Simulation summary

| compound | space group | method | energy required to separate the solid into free neutral atoms [eV atom⁻¹] |
|---|---|---|---|
| Li2WO4 | R-3 | r2SCAN meta-GGA | 5.63 |